DFT results

Compound & Symmetry & Theory & Incompressibility [GPa] \\
\hline
V5S4 & I4/m & DFT (PBEsol) & 152 \\
Hg3Al2Se6 & #146 & r2SCAN meta-GGA & 36 \\